First-principles data

## RbK₂Ni₃F₉ [P6₃/mmc]
PBE+U results
total spin moment per formula unit: 0.00 μB

## FeV₂Se₄ [P2/m]
r2SCAN results
magnetic moment per formula unit: 0.03 μB

## SiAs₄Se₈ [F4̄3m]
HSE06+D3 results
magnetic moment: 0.00 μB per formula unit

## Sc₃GeO [Pm3̄m]
r2SCAN results
magnetic moment per formula unit: 0.00 μB

## Ti₂VCo [F4̄3m]
r2SCAN results
magnetic moment: 3.4 μB per formula unit

## La₄Ni₃Ge [Pmm2]
r2SCAN results
magnetic moment: 0.00 μB/formula unit

## K₂SnNb₃O₈F [Cm]
r2SCAN results
magnetic moment: 0.00 μB per formula unit

## ZnGaNOF₆ [Pnma]
r2SCAN+rVV10 results
net magnetic moment per f.u.: 0.00 μ_B

## PbAlF₅ [P4]
r2SCAN results
total magnetic moment per formula unit: 0.00 μB

## NaPd₃S₄ [Pm3̄n]
r2SCAN results
total magnetization: 0.00 μB per formula unit

## manganese aluminum boride MAB phase
PBEsol results
remark: other calculations of this phase find no net moment
total magnetic moment: 0.68 μB per formula unit

## SbAsSe₃ [Pnma]
r2SCAN+rVV10 results
net magnetic moment: 0.00 μB per formula unit

## Cs₃LaCl₆ [R3̄c]
HSE06 results
net magnetic moment: 0.00 μB/formula unit

## CsNb₃S₆ [P3̄1m]
r2SCAN results
remark: the magnetic order is undecided
magnetic moment per formula unit: 0.94 μB

## Ta₇Fe₆ [R3̄m]
PBEsol results
remark: other calculations of this phase find no net moment
net magnetic moment: 6.64 μB per formula unit

## Li₅CBr [P6̄m2]
r2SCAN results
total magnetic moment: 0.00 μB per formula unit

## CrNi12Sn3 [P4/mmm]
PBEsol results
remark: another spin order may be lower
magnetic moment per formula unit: 1.47 μB

## TaMoRu₄B₄ [P1]
PBE results
net moment: 0.00 μB/formula unit

## A-type cerium(III) oxide
MS-PBEl results
remark: other calculations of this phase find no net moment
magnetic moment: 2.0 μB per formula unit

## NiAuBi2 [P-3m1]
r2SCAN results
net moment per formula unit: 0.00 μB

## NpGa3 [Pm-3m]
r2SCAN results
total magnetization: 0.00 μB per formula unit

## CuHg₂AlTe₄ [I4̄2m]
r2SCAN+rVV10 results
total magnetic moment per formula unit: 0.00 μB

## C₂₆H₂₆Br₂CuN₆O₂S₂ [P1̄]
r2SCAN+rVV10 results
total magnetic moment: 1.00 μB per formula unit

## Sr5VSb4 [C2]
r2SCAN results
remark: the magnetic order is undecided
magnetic moment per formula unit: 0.67 μB